| crystal | symmetry | system | method | remark | result |
|---|---|---|---|---|---|
| ordered Mg$_{0.25}$Hg$_{0.5}$Cd$_{0.25}$Te | I$\bar{4}$2m | cobalt-on-magnesium substitution | r2SCAN+rVV10 with HSE06 band edges | - | no. of unpaired e⁻ (charge 0) 3 |
| Nb$_6$Ba$_3$Si$_4$O$_{26}$ | P$\bar{6}$2m | conduction electrons | HSE06 with spin–orbit coupling | - | thermopower S with 1e+18 carriers/cm³ at 300 K -630 μV/K; thermopower S with 1e+19 carriers/cm³ at 300 K -431 μV/K; thermopower S with 1e+20 carriers/cm³ at 300 K -233 μV/K; thermopower S with 1e+21 carriers/cm³ at 300 K -32 μV/K |
| MnKCsBr$_4$ | P2$_1$/m | - | r2SCAN+U+rVV10 | - | hole effective mass along b 0.50 m_0; hole effective mass along the a axis 30 m_0 |
| beta-cristobalite SiO2 | I-42d | +4.5% biaxial strain in the (110) plane, other dimensions held | Tersoff (force field) | - | E$_{strain}$ 34.15 meV atom⁻¹; mean in-plane normal stress in the tension-positive convention 7.212 GPa |
| (010)-oriented VBiCaO$_5$ surface | Pbca | outermost layer Bi, subsurface O, from the bulk band edges | HSE06 hybrid DFT | - | surface electron affinity χ 1.76 eV |
| GaInCuTe$_4$ | P222 | - | r2SCAN meta-GGA | - | lattice parameter a 5.904 Å; unit-cell edge length b 5.959 Å; lattice parameter c 6.256 Å; theoretical density 5.722 g/cm³; mean nearest-neighbour (NN) spacing 2.624 Å |
| HoPS$_4$ | I4$_1$/acd | - | r2SCAN meta-GGA | - | vib. free energy (50 K) 46 meV atom⁻¹; vib. free energy (100 K) 43 meV atom⁻¹; vib. free energy (200 K) 27 meV atom⁻¹; vib. free energy (298 K) 2 meV atom⁻¹; vib. free energy (600 K) -115 meV atom⁻¹; vib. free energy (1000 K) -327 meV atom⁻¹ |
| ordered Cs$_{0.5}$K$_{0.5}$ZnP | P$\bar{3}$m1 | - | HSE06 hybrid DFT | - | conduction-band effective mass 0.43 m_0 |
| VInCdF$_6$ | C2 | - | r2SCAN+U | - | E$_{VBM}$ − E$_{VBM}$(opposite spin) 0.61 eV; conduction band edge splitting ΔE$_c$ between spin channels 1.18 eV |
| Sc$_2$SrSi$_3$O$_{10}$ | P2$_1$/m | - | r2SCAN meta-GGA | - | relative change in cell parameter a (%) for a relative volume change of 1% 0.29; Δb/b (%) per 1% ΔV/V 0.43; percent expansion of the c axis for 1% volume expansion 0.27 |
| Al2SiS | I-42d | - | r2SCAN meta-GGA | - | c$_v$ at 298 K 0.740 J/g·K |
| Zn$_5$AgY$_2$ | Cmcm | - | r2SCAN meta-GGA | - | abs. cross section per particle volume (small sphere in water, 400–700 nm) 26 μm²/μm³; abs. cross section per particle volume (small sphere in water, 700–1350 nm) 3.6 μm²/μm³ |
| CsBa2Cr2F11 | I4/mmm | (001) surface, ending in half a plane of CsF over Cr | r2SCAN+U | - | local magnetic moment of the topmost Cr atoms 2.33 μB |
| Hf2Fe2Si2C | C2/m | - | r2SCAN meta-GGA | - | Hf 5d projected DOS at the Fermi level (states/eV per Hf atom) 0.43; Fe 3d projected DOS at the Fermi level (states/eV per Fe atom) 0.60; Si 3p projected DOS at the Fermi level (states/eV per Si atom) 0.090; C 2p projected DOS at the Fermi level (states/eV per C atom) 0.067 |
| V$_9$Nb$_2$Zr | R$\bar{3}$m | - | r2SCAN meta-GGA | - | Zr 4d projected DOS at the Fermi level (states/eV per Zr atom) 0.48; Nb 4d projected DOS at the Fermi level (states/eV per Nb atom) 0.86; V 3d projected DOS at the Fermi level (states/eV per V atom) 1.12 |
| melt-quenched amorphous Al-Si-Y-O-N (cation ratio Al:Si:Y = 52:30:18, N/(N+O) = 0.13) | - | - | r2SCAN+rVV10 | a learned potential made the glass; this method failed its lab check; its conductivities tend to be low | κ$_{AF}$ at 300 K 1.03 W/(m K); thermal diffusivity at 300 K 0.468 mm²/s |
| AlIn$_5$Mg$_6$ | Immm | - | r2SCAN meta-GGA | - | nearest-neighbour Mg–In distance 3.05 Å; nearest-neighbour Mg–Al distance 3.10 Å |
| Pa$_2$Rb$_3$S$_5$Cl$_2$ | I4/mmm | - | r2SCAN+rVV10 | - | heat of formation -1.94 eV per atom |
| Cs3Ca2NpS6 | C2/m | - | r2SCAN+rVV10 | - | Np magnetic moment 2.39 μB |
| Re$_2$HfS$_3$Se$_2$Te | Cm | -2.4% equibiaxial strain in (001) | LAK | - | conduction-band effective mass 1.43 m_0 |
| ordered Hg$_{0.25}$Cd$_{0.75}$Se$_{0.25}$Te$_{0.75}$ | P3m1 | - | TASK | - | conduction-band effective mass 0.09 m_0 |
| MoPaBiO$_6$ | P$\bar{3}$1c | - | r2SCAN meta-GGA | - | number of electrons in occupied 5f states per Pa atom 1.5; mean energy of the filled protactinium 5f states measured from the valence band edge -3.81 eV; number of electrons in occupied 4d states per Mo atom 3.8; mean energy of the filled molybdenum 4d states measured from the valence band edge -3.93 eV; number of electrons in occupied 2p states per O atom 4.8; mean energy of the filled oxygen 2p states measured from the valence band edge -4.48 eV |
| C26H26N2S4 | P1 | - | r2SCAN+rVV10 shifted to the HSE06 gap | - | principal index of refraction at λ = 589 nm with vibration direction 27° from c 1.80; refractive index n at 16° from [010] (λ = 589 nm) 1.95; refractive index for 589 nm light polarised at an angle of 18° to the a-axis 2.12 |
| K2PuHfTe4 | P2/m | - | r2SCAN+rVV10 | - | μ_0M_s 0.26 T; spin polarization P at the Fermi energy 92 % |
| Al$_2$GaNP$_2$ | P3m1 | +0.5% equibiaxial strain in (0001) | vdW-DF-C09 | doubtful: the gap is so narrow that the bands may be crossed or inverted | calculated smallest direct gap 0.100 eV |
| NiRuSc$_2$ | Fm$\bar{3}$m | - | vdW-DF-C09 | - | lowest optical phonon frequency at Γ (imaginary shown as negative) 174.1 cm^-1 |
| RhNbHf$_2$ | P4/mmm | - | r2SCAN meta-GGA | - | magnitude of e²qQ/h at the Nb site 66.2 MHz; position of the highest-frequency peak in the niobium NQR spectrum 11.0 MHz; rhodium electric field gradient (V$_{zz}$) -6.26 ×10²¹ V/m²; η of the EFG at Rh 0.00 |
| Cs3La2Br9 | R-3c | - | r2SCAN+rVV10 | - | mean energy of the filled bromine 4p states measured from the valence band edge -1.05 eV |
| Ba2Au2Sn | Immm | - | r2SCAN meta-GGA | - | incompressibility 45 GPa |
| P63/mmc MnSb(10-10) on Fm-3m RbF(100) | - | - | r2SCAN+rVV10 | this method failed a lab check: work of separation | interfacial work of separation 0.20 J/m² |
| MgSe$_2$O$_5$ | Pbcn | copper-on-magnesium substitution | r2SCAN with HSE06 band edges | further charges may be stable | (+1/0) CTL above the VBM 0.66 eV; (+1/0) CTL below the CBM 3.73 eV; (0/−1) CTL above the VBM 2.71 eV; (0/−1) CTL below the CBM 1.68 eV |
| NbTe$_4$Br | C2/c | - | r2SCAN+rVV10 | - | Te–Te nearest-neighbor distance 2.81 Å; nearest-neighbour Nb–Te distance 2.85 Å; nearest-neighbour Te–Br distance 2.99 Å |